DFT results

At the DFT-HSE06 level, a vacancy on the oxygen sublattice (VO) in orthorhombic SnCa₂O₄ (space group Pbam, no. 55) (4g (0.23, 0.05, 0)) (remark: further charges may be stable) shows an emission FWHM at 300 K for hole capture in charge state +1 of 0.65 eV.
According to r2SCAN with HSE06 band edges, nitrogen replacing oxygen (NO) in monoclinic Bi₁₀O₂₄Se₃ (space group C2, no. 5) (4c site (0.17, 0.74, 0.97)) has an emission FWHM at 300 K for electron capture in charge state 0 of 0.55 eV.
According to r2SCAN with HSE06 band edges, a platinum self-interstitial (Ptᵢ) in tetragonal PtS (space group P4₂/m, no. 84) (remark: further charges may be stable) has an emission FWHM at 300 K for electron capture in charge state +2 of 0.18 eV.
At the r2SCAN+rVV10 with HSE06 band edges level, fluorine replacing selenium (FSe) in tetragonal Cd₄TeSeS₂ (space group I-42m, no. 121) shows an emission FWHM at 300 K for hole capture in charge state -1 of 0.38 eV.
At the r2SCAN with HSE06 band edges level, aluminum replacing silicon (AlSi) in coesite (SiO₂) (crystallographic site 8f, atomic coordinates (0.22, 0.41, 0.46)) (remark: further charges may be stable) shows an emission FWHM at 300 K for electron capture in charge state 0 of 0.88 eV.
According to r2SCAN with HSE06 band edges, a vacancy on the phosphorus sublattice (VP) in orthorhombic HgP₂ (space group Pna2₁, no. 33) (Wyckoff position 4a (0.01, 0.73, 0.15)) (remark: further charges may be stable) has an emission FWHM at 300 K for electron capture in charge state 0 of 0.25 eV.
At the r2SCAN+rVV10 with HSE06 band edges level, strontium replacing silver (SrAg) in tetragonal NbCu₂AgSe₄ (space group P-42m, no. 111) shows an emission FWHM at 300 K for hole capture in charge state 0 of 0.19 eV.
At the r2SCAN with HSE06 band edges level, a selenium self-interstitial (Seᵢ) in orthorhombic BeHgSe₂ (space group Pna2₁, no. 33) shows an emission FWHM at 300 K for electron capture in charge state +1 of 0.34 eV.
According to r2SCAN+rVV10 with HSE06 band edges, hydrogen at an interstitial site (Hᵢ) in monoclinic PdSeO₃ (space group P2₁/m, no. 11) has an emission FWHM at 300 K for electron capture in charge state +1 of 0.48 eV.
At the r2SCAN with HSE06 band edges level, interstitial H in scheelite-type CaMoO4 (space group I41/a) shows an emission FWHM at 300 K for hole capture in charge state 0 of 0.66 eV.
At the r2SCAN+rVV10 with HSE06 band edges level, interstitial Se in Mg2TeSe (space group P3m1) shows an emission FWHM at 300 K for electron capture in charge state -1 of 0.53 eV.
At the r2SCAN with HSE06 band edges level, magnesium on the strontium site (MgSr) in trigonal MgSr₂H₆ (space group P-3m1, no. 164) shows an emission FWHM at 300 K for hole capture in charge state -1 of 0.76 eV.
At the r2SCAN+rVV10 with HSE06 band edges level, selenium on the silicon site (SeSi) in tetragonal SiSe₂ (space group I4/mcm, no. 140) (remark: further charges may be stable) shows an emission FWHM at 300 K for hole capture in charge state -1 of 0.49 eV.
According to r2SCAN+rVV10 with HSE06 band edges, selenium on the zinc site (SeZn) in rhombohedral ZnCdSe₂ (space group R3m, no. 160) has an emission FWHM at 300 K for electron capture in charge state +1 of 0.37 eV.
At the r2SCAN+rVV10 with HSE06 band edges level, I on Te's site in wurtzite MgTe (space group P63mc) (remark: further charges may be stable) shows an emission FWHM at 300 K for hole capture in charge state -1 of 0.49 eV.
According to r2SCAN+rVV10 with HSE06 band edges, bromine replacing sulfur (BrS) in monoclinic AsS₂ (space group P2₁, no. 4) (Wyckoff position 2a (0.32, 0.51, 0.44)) has an emission FWHM at 300 K for electron capture in charge state 0 of 0.42 eV.